Simulation summary

1. VNi4Pt [No. 216]: r²SCAN L* 87, a* value -1, color parameter b* 3, C*_ab 3
2. Cu3AgPO2 [No. 1]: r2SCAN+rVV10 formation energy per atom -0.8 eV atom⁻¹
3. Sr3Bi3Ge3(OH)2Se9F [No. 12]: r2SCAN+rVV10 cell volume per atom 24 Å³/atom
4. CsGaUI6 [No. 163]: r2SCAN+U Cs-site V_zz -1.93 ×10²¹ V/m², electric field gradient asymmetry η at the cesium nucleus 0.33, Cs NQCC (absolute value) 0.160 MHz, highest-frequency Cs NQR line 0.034 MHz, Ga-site V_zz 0.19 ×10²¹ V/m², electric field gradient asymmetry η at the gallium nucleus 0.85
5. CaGa2S4 [No. 70], sulfur vacancy, site 32h at 0.0 0.25 0.67: DD-RSH-CAM (remark: further charges may be stable) (2+/0) thermodynamic transition level above the valence band edge 2.19 eV, (2+/0) thermodynamic transition level below the conduction band edge 2.51 eV, (0/-) thermodynamic transition level above the valence band edge 3.62 eV, (0/-) thermodynamic transition level below the conduction band edge 1.07 eV, (-/2-) thermodynamic transition level above the valence band edge 3.78 eV, (-/2-) thermodynamic transition level below the conduction band edge 0.91 eV
6. ZrCu2 [No. 11], on the lattice of ZrGe2: DFT-LDA N(E) within ~0.2 eV of E_F 1.071 states/eV per atom
7. YC [No. 12]: r²SCAN N(E) within ~0.4 eV of E_F 0.515 states/eV per atom
8. SrAl2GeO6 [C2/c], Sb on Ge's site: r2SCAN with HSE06 band edges (+/0) thermodynamic transition level above the valence band edge 2.82 eV, (+/0) thermodynamic transition level below the conduction band edge 2.80 eV, (0/-) thermodynamic transition level above the valence band edge 3.45 eV, (0/-) thermodynamic transition level below the conduction band edge 2.17 eV